DFT results

Fe3MnNi2O24P6 (space group R3, No. 146)
functional: r2SCAN+U
bulk elastic modulus: 134 GPa

B3Cu2Ir3Ru (space group Amm2, No. 38)
functional: r²SCAN
bulk elastic modulus: 263 GPa

Ga2MgYZn2 (space group P-3m1, No. 164)
functional: r²SCAN
bulk elastic modulus: 74 GPa

InLiP2SSn (space group Pca21, No. 29)
functional: r²SCAN
bulk elastic modulus: 45 GPa

ordered InGaTe2.5S0.5 (space group Cm, No. 8)
functional: MACE-MPA-0+D3(BJ) (machine-learned potential)
bulk elastic modulus: 32 GPa

C12H12BN8O4PbRe (space group P-1, No. 2)
functional: r2SCAN+rVV10
bulk elastic modulus: 16 GPa

Y2ScAs3 (space group P-3m1)
functional: r²SCAN
bulk elastic modulus: 84 GPa

AgCuLa2 (space group Amm2, No. 38)
functional: PBEsol
bulk elastic modulus: 53 GPa

Al2NiTi6 (space group P-62m, No. 189)
functional: r²SCAN
bulk elastic modulus: 130 GPa

Cu4ScZn (space group F-43m, No. 216)
functional: r²SCAN
bulk elastic modulus: 131 GPa

CGeMn3 (space group I4/mcm, No. 140)
functional: r²SCAN
bulk elastic modulus: 143 GPa

NiAs-type ScTe (space group P63/mmc)
functional: r²SCAN
bulk elastic modulus: 67 GPa